DFT results

trigonal InGa5As6 (P31m, trigonal)
functional: PET-OMat-S (machine-learned potential)
bulk elastic modulus: 55 GPa

KCrMo2O8 (P-3m1)
functional: r2SCAN+U
mean K Bader volume: 19.2 Å3
mean Cr Bader volume: 7.5 Å3
mean Mo Bader volume: 11.3 Å3
mean O Bader volume: 17.4 Å3

hP16-WB3 (P63/mmc), (0001) surface, ending in W over 3 B
functional: r2SCAN
work function: 4.64 eV

monoclinic Cd2AsCl2 (P21/c, monoclinic), H_i center
functional: HSE06
(1+/1-) thermodynamic transition level above the valence band edge: 0.92 eV
(1+/1-) thermodynamic transition level below the conduction band edge: 0.99 eV